First-principles data

[PET-MAD-S 1.6 (machine-learned potential)] selenium (Se) (No. 221): cell volume V (1 atom) = 22.32 Å³
[GGA-PBE] Ni3 Rh2 Sb3 Sr1 (No. 63): cell volume = 696.2 Å³, number of formula units Z = 4
[r2SCAN+U] Co1 Cs3 O5 (No. 12): unit cell volume = 816.1 Å³, number of formula units Z = 4
[PET-MAD-S 1.6 (machine-learned potential)] HfPd8Al2 (Immm): unit-cell volume (Z = 2) = 339.1 Å³